First-principles data

PET-OMat, anharmonic (SCPH), on a structure that the potential relaxed and DFT didn't run on MnO [Fm-3m], temperature: 300 finished: lowest static frequency in the superlattice at 300 K by SCPH in a learned potential = 74 cm⁻¹, static frequency of the softest mode that doubles the cell at 300 K by SCPH in a learned potential = 136 cm⁻¹, static frequency of the lowest optical mode at Γ, if it's polar, at 300 K by SCPH in a learned potential = 248 cm⁻¹, anharmonicity σ, with zero-point motion, at 300 K by SCPH in a learned potential = 0.26, vibrational free energy at 300 K by SCPH in a learned potential = 17.1 meV per atom, temperature from which it is stable by SCPH in a learned potential = 0.0 K